Computed values

Ru4V3Si in R-3m
functional: DFT (r2SCAN)
calculated density: 9.29 g/cm³
energy relative to competing phases: -4 meV atom⁻¹
cohesive energy per atom: 5.96 eV/atom
density of states at the Fermi level: 0.67 per eV per atom

Ti3InMg2S8 in R-3m
functional: DFT (r2SCAN)
absolute value of the nuclear quadrupole coupling constant of indium: 74.3 MHz
highest NQR transition frequency for In: 11.9 MHz
EFG tensor eigenvalue V_zz for Ti: 6.54 ×10²¹ V/m²
Ti quadrupolar asymmetry parameter η_Q: 0.26
absolute value of the nuclear quadrupole coupling constant of titanium: 39.1 MHz
highest NQR transition frequency for Ti: 8.31 MHz

SmCa3Sb3 in Cc
functional: r2SCAN+rVV10 shifted to the HSE06 gap
RI at 589 nm (vibration direction 56° from a): 3.80
b-axis refractive index at 589 nm: 3.97
refractive index at 589 nm at 21° to the c axis: 3.84

Au3Dy3Sb4 in I-43d
functional: DFT (r2SCAN)
remark: without LO-TO splitting
highest-frequency Γ mode without LO–TO splitting: 174 cm^-1

NiCu3Co in Cm
functional: PBEsol+DMFT
long-time d-shell moment in the paramagnet (maximum over sites): 1.337 μ_B
maximum short-time (τ = 0) d-shell moment: 1.722 μ_B
quasiparticle mass renormalisation: 4.444

Mo2PrTlO8 in P4/nnc
functional: DFT (r2SCAN)
remark: 4f levels left out
theoretical smallest direct gap: 3.84 eV
theoretical SOC-corrected band gap: 3.77 eV
theoretical direct gap E_g,dir with spin-orbit coupling included: 3.79 eV

Zn4Pt4La3 in Immm
functional: DFT (r2SCAN)
square root of the per-axis mean-square displacement (MSD) of La at 0 K: 0.038 Å
square root of the per-axis mean-square displacement (MSD) of Pt at 0 K: 0.036 Å
square root of the per-axis mean-square displacement (MSD) of Zn at 0 K: 0.047 Å

CrAs4 in C2/c
functional: DFT (r2SCAN)
C46: -0.9 GPa

Heusler SnHfPd2 in Fm-3m, (100) surface plane, top layer HfSn, then 2 Pd
functional: DFT (r2SCAN)
workfunction: 3.72 eV

spinel Cr2HgS4
functional: DFT (LDA)
local spin moment on Cr: 2.46 μ_B
lab value: ordered moment = 2.71 μB (for Cr, 4.2 K)

Ru2NbTaSb2 in Pm
functional: DFT (r2SCAN)
electron effective mass: 0.34 m_e

melt-quenched amorphous B2O3/Al2O3-doped SiO2 (6.7 mol% B2O3 and 5.6 mol% Al2O3)
functional: r2SCAN+rVV10
remark: a learned potential made the glass; the cells have voids
mean Born effective charge of aluminum: 2.64 e
mean Born effective charge of boron: 2.18 e
mean Born effective charge of oxygen: -1.60 e
mean Born effective charge of silicon: 3.19 e

AlFeSm3S7 in P63, (10-10) surface plane, top layer half a plane of Fe, then 2 S
functional: DFT (r2SCAN)
remark: 4f moments left out
atom-projected moment m of the Fe atoms closest to the surface: 3.07 μ_B

Ru4La7C9 in C2/m
functional: DFT (r2SCAN)
La 5d partial density of states at the Fermi level per eV per La atom: 0.49
La 4f partial density of states at the Fermi level per eV per La atom: 0.074
Ru 4d partial density of states at the Fermi level per eV per Ru atom: 0.51
C 2p partial density of states at the Fermi level per eV per C atom: 0.16

Cu4Mg2Sr in I4/mcm
functional: DFT (r2SCAN)
mean atoms-in-molecules (AIM) basin volume for Sr: 20.9 Å³
mean atoms-in-molecules (AIM) basin volume for Mg: 7.7 Å³
mean atoms-in-molecules (AIM) basin volume for Cu: 23.2 Å³

PtMoTa6 in I4/mmm
functional: DFT (r2SCAN)
EFG tensor eigenvalue V_zz for Mo: -17.3 ×10²¹ V/m²
Mo quadrupolar asymmetry parameter η_Q: 0.00
absolute value of the nuclear quadrupole coupling constant of molybdenum: 9.19 MHz
highest NQR transition frequency for Mo: 2.76 MHz

Bi2KCs2Cl9 in P321
functional: r2SCAN+rVV10
distance to the convex hull: 28 meV atom⁻¹
cohesive energy per atom: 3.14 eV/atom
calculated density: 3.79 g/cm³
E_form (SOC): -1.695 eV/atom

Ni3EuSm4C in Pmmn
functional: DFT (r2SCAN)
remark: 4f moments left out
largest local moment: 7.30 μ_B
saturation magnetic polarisation J_s: 0.00 T
magnitude of the spin polarisation P at the Fermi energy: 0.00 %
min(E_non-FM) − E_FM: -12 meV per magnetic atom

WOBr4 in I4, O on Br's site
functional: r2SCAN+rVV10 with HSE06 band edges
transition level ε(0/+) measured from the VBM: 0.42 eV
transition level ε(0/+) measured down from the CBM: 1.38 eV
transition level ε(-/0) measured from the VBM: 0.99 eV
transition level ε(-/0) measured down from the CBM: 0.81 eV

Zr9Si15GeC23 in P31m
functional: hybrid DFT (HSE06)
theoretical widest band gap in the vicinity of the Fermi level: 0.952 eV
theoretical electronic gap between occupied and empty levels: 0.952 eV

CoYBa2O5 in P21
functional: r2SCAN+U
DOS effective mass m_d* of the conduction band: 13 m_e
300 K effective density of conduction-band states N_C: 1.1e+21 cm⁻³
energy difference from the first conduction band to the next with the same spin: 0.00 eV
effective hole mass: 25 m_e
valence-band density-of-states effective mass: 17 m_e
N_v at 300 K: 1.8e+21 cm⁻³

RuMgO4 in P2/c
functional: DFT (r2SCAN)
G-modulus: 67.0 GPa
modulus of elasticity: 174 GPa
lateral contraction ratio ν: 0.30
calculated density: 4.89 g/cm³
bulk modulus −V(∂P/∂V): 144 GPa
A^U: 0.60

bazirite (ZrBaSi3O9), electrons in the conduction band
functional: HSE06 with spin–orbit coupling
largest ratio of power factor to scattering time at 300 K: 15 ×10¹⁰ W/(m K² s)
largest ratio of power factor to scattering time at 600 K: 24 ×10¹⁰ W/(m K² s)
largest ratio of power factor to scattering time at 900 K: 29 ×10¹⁰ W/(m K² s)

La3Ni in Pnma
functional: DFT (r2SCAN)
square root of the per-axis mean-square displacement (MSD) of La at 298 K: 0.145 Å
square root of the per-axis mean-square displacement (MSD) of Ni at 298 K: 0.165 Å